Calculated properties

crystal; space group; method; result
B3 Rh1 Ta1; Cmcm; r2SCAN; "G 178 GPa; elastic modulus 450 GPa; Poisson ratio (ν) 0.26; ρ 11.2 g cm⁻³; K 316 GPa; A^U 0.05"
Al2 Mg1 Pt2 Zr1; P-3m1; r2SCAN; "G 54.0 GPa; elastic modulus 144 GPa; Poisson ratio (ν) 0.33; ρ 9.27 g cm⁻³; K 138 GPa; A^U 0.37"
Al9 Sc2 Zn1; P4/mmm; r2SCAN; "G 35.9 GPa; elastic modulus 95.2 GPa; Poisson ratio (ν) 0.32; ρ 3.29 g cm⁻³; K 90.6 GPa; A^U 0.90"
Pd3 Pt4 W2; C2/m; r2SCAN; "G 115 GPa; elastic modulus 304 GPa; Poisson ratio (ν) 0.32; ρ 18 g cm⁻³; K 274 GPa; A^U 0.62"
TiVMo3; Cmcm; r2SCAN; "G 53.1 GPa; elastic modulus 147 GPa; Poisson ratio (ν) 0.39; ρ 8.50 g cm⁻³; K 217 GPa; A^U 2.2"
Al2 B2 Co1 Fe2; Cmmm; r2SCAN; "G 136 GPa; elastic modulus 331 GPa; Poisson ratio (ν) 0.22; ρ 5.94 g cm⁻³; K 196 GPa; A^U 0.12"
Nb1 Sc2; C2/m; r2SCAN; "G 39 GPa; elastic modulus 101 GPa"
Ir1 Zn1; C2/m; r2SCAN; "G 85.1 GPa; elastic modulus 225 GPa; Poisson ratio (ν) 0.33; ρ 15.4 g cm⁻³; K 215 GPa; A^U 0.33"